Computed values

When orthorhombic SrPdGa3 (space group Cmcm) is calculated with r2SCAN, the ωp (E ∥ a) is 4.1 eV, the plasma energy ħω_p in the b direction is 3.6 eV and the Drude plasma energy ħω_p in the c direction is 4.5 eV.

We ran r2SCAN on tetragonal NdRhSi3 (space group I4mm) and found that its plasma energy ħω_p is 4.4 eV, its root-mean-square Fermi velocity is 0.63 ×10⁶ m/s, its ω_log is 20 meV, its α²F(ω)/ω-weighted RMS phonon energy is 26 meV, its electron-phonon coupling constant λ times mean square phonon energy is 350 meV² and its median phonon energy weighted by α²F(ω)/ω is 17 meV.

We ran r2SCAN on tetragonal Zr2Pd3Cu (space group P4mm) and found that its plasma energy ħω_p is 4.0 eV, its root-mean-square Fermi velocity is 0.59 ×10⁶ m/s, its ω_log is 13 meV, its α²F(ω)/ω-weighted RMS phonon energy is 16 meV, its electron-phonon coupling constant λ times mean square phonon energy is 41 meV² and its median phonon energy weighted by α²F(ω)/ω is 13 meV.

We ran r2SCAN on Pd5Au2In (space group I4/mmm) and found that its plasma energy ħω_p is 4.3 eV, its root-mean-square Fermi velocity is 0.51 ×10⁶ m/s, its ω_log is 10 meV, its α²F(ω)/ω-weighted RMS phonon energy is 13 meV, its electron-phonon coupling constant λ times mean square phonon energy is 25 meV² and its median phonon energy weighted by α²F(ω)/ω is 11 meV.